GGA-PBEsol predicts that InAlSb2 (space group F-43m) has a unit cell volume of 2040 Å³ and a number of formula units Z of 16.
PET-OMat-S (machine-learned potential) predicts that Ni2GeSi (space group P21) has a unit cell volume of 98.66 Å³ and a number of formula units Z of 2.
GGA-PBE predicts that LiPt (space group P-6m2) has a unit cell volume of 27.88 Å³ and a number of formula units Z of 1.
r²SCAN gives BaSrLa2Ni2O8 (space group Amm2) a unit cell volume of 371.4 Å³, a number of formula units Z of 2 and a volume per atom of 13.27 Å³.
r²SCAN+rVV10 predicts that Cs2MgCrS4 (space group Fddd) has a unit cell volume (64 atoms) of 1967 Å³ and a volume per atom of 30.73 Å³.
rev-vdW-DF2 gives TiMo3Se4Te4 (space group Pm) a unit cell volume of 280.4 Å³, a number of atoms in the cell of 12 and a volume per atom of 23.37 Å³.
GGA-PBEsol gives LiNiSb (space group P-3m1) a unit cell volume (Z = 2) of 98.64 Å³.
MACE-MPA-0 (machine-learned potential) predicts that HfTi2Nb3N6 (space group C2/m) has a unit cell volume of 256.1 Å³, a number of formula units Z of 2 and a volume per atom of 10.67 Å³.
AM05 gives ScTa3 (space group Fm-3m) a unit cell volume (16 atoms) of 293.9 Å³ and a volume per atom of 18.37 Å³.
r²SCAN+U gives Na2CeNiF8 (space group P-1) a unit cell volume (Z = 1) of 156.1 Å³ and a volume per atom of 13.01 Å³.
r²SCANh predicts that wolframite-type zinc tungstate has a unit cell volume (12 atoms) of 130.7 Å³.
GGA-PBEsol gives chromium monosilicide (CrSi) (space group P21/c) a unit cell volume (8 atoms) of 93.19 Å³.
r²SCAN+rVV10 predicts that Ni2Te (space group Cmcm) has a unit cell volume of 208.9 Å³ and a number of atoms in the cell of 12.
SevenNet-0 (machine-learned potential) predicts that CsSrCaO6I (space group R3) has a unit cell volume (hexagonal axes, 30 atoms) of 524.2 Å³.
GGA-PBEsol predicts that In5P3As2 (space group I-4m2) has a unit cell volume (20 atoms) of 530.0 Å³ and a volume per atom of 26.50 Å³.
SCAN+rVV10 predicts that RaAu2I6 (space group I4/mmm) (remark: doubtful: the cell's symmetry or starting geometry may have kept it from a lower structure) has a unit cell volume of 674.2 Å³ and a number of formula units Z of 2.